Al$_2$Au$_4$GaInS$_8$ (space group Amm2, no. 38)
functional: DFT (PBEsol)
volume of the conventional unit cell: 680.6 Å³
number of formula units Z: 2
volume per atom: 21.27 Å³

CLaSi$_2$Ti$_2$ (space group P4/mmm, no. 123)
functional: DFT (PBEsol)
unit cell volume: 99.01 Å³
number of atoms in the cell: 6

ZrSiO4 (space group I41/amd)
functional: PBE0
cell volume V: 261.1 Å³
number of formula units Z: 4

Cs2HfO3 (space group Cmcm)
functional: r2SCAN meta-GGA
volume of the unit cell (Z = 4): 516.7 Å³